First-principles data

At the PBEsol+DMFT level, La₂PdZnSb₂O₂ (P4̄m2, tetragonal) (on the lattice of La2PdZnAs2O2) shows a largest lasting moment of a d shell in the paramagnet of 0.021 μB, a largest instantaneous moment of a d shell of 0.687 μB and a mass enhancement of the quasiparticles of 1.010. At the PBEsol+DMFT level, a (100)-oriented orthorhombic CaVO₃ surface (5.3 Å film) shows a largest lasting moment of a d shell in the paramagnet of 0.484 μB, a largest instantaneous moment of a d shell of 1.584 μB and a mass enhancement of the quasiparticles of 1.752. According to PBEsol+DMFT, FePt₇Si₂ (I4/mmm, tetragonal) has a largest lasting moment of a d shell in the paramagnet of 2.975 μB and a largest instantaneous moment of a d shell of 3.099 μB. According to PBEsol+DMFT, Ca₃Cu₂O₄Br₂ (I4/mmm, tetragonal) has a largest lasting moment of a d shell in the paramagnet of 0.474 μB, a largest instantaneous moment of a d shell of 0.858 μB and a mass enhancement of the quasiparticles of 4.380. According to PBEsol+DMFT, HfZrTiSe6 (P3m1) (on the lattice of HfZrTiS6) has a largest lasting moment of a d shell in the paramagnet of 0.037 μB, a largest instantaneous moment of a d shell of 1.415 μB and a mass enhancement of the quasiparticles of 1.022. At the PBEsol+DMFT level, C15 LaNi₂ (Fd3̄m, cubic) shows a largest lasting moment of a d shell in the paramagnet of 0.031 μB, a largest instantaneous moment of a d shell of 1.025 μB and a mass enhancement of the quasiparticles of 1.288. At the PBEsol+DMFT level, Hf2SnV2S10 (P-3m1) shows a largest lasting moment of a d shell in the paramagnet of 0.941 μB, a largest instantaneous moment of a d shell of 1.906 μB and a mass enhancement of the quasiparticles of 1.869. At the PBEsol+DMFT level, D022 VAl₃ (+6.75% shear strain between [100] and [001]) shows a largest lasting moment of a d shell in the paramagnet of 0.146 μB, a largest instantaneous moment of a d shell of 1.849 μB and a mass enhancement of the quasiparticles of 1.255. According to PBEsol+DMFT, Y₃MoO₆ (R3̄, rhombohedral) has a largest lasting moment of a d shell in the paramagnet of 2.772 μB and a largest instantaneous moment of a d shell of 2.939 μB. According to PBEsol+DMFT, ZnNiSb₂ (P3̄m1, trigonal) has a largest lasting moment of a d shell in the paramagnet of 0.055 μB, a largest instantaneous moment of a d shell of 0.954 μB and a mass enhancement of the quasiparticles of 1.107. According to PBEsol+DMFT, BaMnS₂O₈ (R3̄, rhombohedral) has a largest lasting moment of a d shell in the paramagnet of 4.871 μB and a largest instantaneous moment of a d shell of 4.884 μB. At the PBEsol+DMFT level, Mg substituting for Co in Heusler NbCo2Al (Fm-3m) (25% Mg) shows a largest lasting moment of a d shell in the paramagnet of 0.906 μB and a largest instantaneous moment of a d shell of 1.743 μB. According to PBEsol+DMFT, CrAl2 (Cmcm) has a largest lasting moment of a d shell in the paramagnet of 1.795 μB and a largest instantaneous moment of a d shell of 2.595 μB. At the PBEsol+DMFT level, Mg2Hf2Pd (I4/mmm) shows a largest lasting moment of a d shell in the paramagnet of 0.032 μB, a largest instantaneous moment of a d shell of 0.820 μB and a mass enhancement of the quasiparticles of 1.005. According to PBEsol+DMFT, PbSc₂RuO₆ (R3, rhombohedral) (-1% biaxial strain in the (0001) plane) has a largest lasting moment of a d shell in the paramagnet of 1.714 μB and a largest instantaneous moment of a d shell of 2.065 μB. According to PBEsol+DMFT, Pd2Ni (I4/mmm) (+3% uniaxial strain along [001]) has a largest lasting moment of a d shell in the paramagnet of 0.739 μB and a largest instantaneous moment of a d shell of 1.062 μB. At the PBEsol+DMFT level, MnC₄N₆ (P4₂/mnm, tetragonal) (remark: not the ground state) shows a largest lasting moment of a d shell in the paramagnet of 4.739 μB and a largest instantaneous moment of a d shell of 4.767 μB. At the PBEsol+DMFT level, Nb₂RuIrO₈ (Imm2, orthorhombic) (+1.5% biaxial strain in the (001) plane, other dimensions held) shows a largest lasting moment of a d shell in the paramagnet of 0.821 μB and a largest instantaneous moment of a d shell of 1.430 μB. According to PBEsol+DMFT, NbO (P4/nmm, tetragonal) has a largest lasting moment of a d shell in the paramagnet of 0.122 μB, a largest instantaneous moment of a d shell of 1.582 μB and a mass enhancement of the quasiparticles of 1.118. At the PBEsol+DMFT level, KNi₂IO₆ (R3, rhombohedral) (remark: not the ground state) shows a largest lasting moment of a d shell in the paramagnet of 1.877 μB and a largest instantaneous moment of a d shell of 1.919 μB. According to PBEsol+DMFT, half-Heusler VCoSb (at 2.5 GPa) has a largest lasting moment of a d shell in the paramagnet of 1.121 μB, a largest instantaneous moment of a d shell of 2.171 μB and a mass enhancement of the quasiparticles of 1.891. According to PBEsol+DMFT, Ni₄N (Pm3̄m, cubic) (-1.6% biaxial strain in the (001) plane) has a largest lasting moment of a d shell in the paramagnet of 0.783 μB and a largest instantaneous moment of a d shell of 1.067 μB. According to PBEsol+DMFT, CaCo₃CuB (P6/mmm, hexagonal) (+1.5% biaxial strain in the (0001) plane) has a largest lasting moment of a d shell in the paramagnet of 0.546 μB, a largest instantaneous moment of a d shell of 1.464 μB and a mass enhancement of the quasiparticles of 2.007. According to PBEsol+DMFT, a two-dimensional crystal of MnNiS₄ (C2/m, monoclinic) (2 layers) has a largest lasting moment of a d shell in the paramagnet of 2.846 μB and a largest instantaneous moment of a d shell of 3.134 μB. At the PBEsol+DMFT level, Fe₂P₂O₇ (C2/m, monoclinic) shows a largest lasting moment of a d shell in the paramagnet of 3.874 μB and a largest instantaneous moment of a d shell of 3.891 μB. At the PBEsol+DMFT level, Cr11Si5 (Pm-3m) shows a largest lasting moment of a d shell in the paramagnet of 0.822 μB, a largest instantaneous moment of a d shell of 2.147 μB and a mass enhancement of the quasiparticles of 1.817. At the PBEsol+DMFT level, a neutral missing Zn atom in Y₂CoZn (P4/mmm, tetragonal) (32-atom cell) shows a largest lasting moment of a d shell in the paramagnet of 0.653 μB and a largest instantaneous moment of a d shell of 1.551 μB. At the PBEsol+DMFT level, TaNbV₁₀ (C2/m, monoclinic) shows a largest lasting moment of a d shell in the paramagnet of 0.375 μB, a largest instantaneous moment of a d shell of 1.933 μB and a mass enhancement of the quasiparticles of 1.345. At the PBEsol+DMFT level, Ni₃PdTe₈ (C2/m, monoclinic) shows a largest lasting moment of a d shell in the paramagnet of 0.081 μB, a largest instantaneous moment of a d shell of 1.004 μB and a mass enhancement of the quasiparticles of 1.122. At the PBEsol+DMFT level, Ga substituting for Co in MgTl2CoF6 (Fm-3m) (1 in 4) shows a largest lasting moment of a d shell in the paramagnet of 2.960 μB and a largest instantaneous moment of a d shell of 2.968 μB. At the PBEsol+DMFT level, neutral interstitial Li in RbScCr₂O₈ (C2/m, monoclinic) (36-atom cell) shows a largest lasting moment of a d shell in the paramagnet of 0.972 μB and a largest instantaneous moment of a d shell of 1.806 μB. According to PBEsol+DMFT, FeIrNiAl (Pmmm, orthorhombic) has a largest lasting moment of a d shell in the paramagnet of 2.432 μB and a largest instantaneous moment of a d shell of 2.671 μB.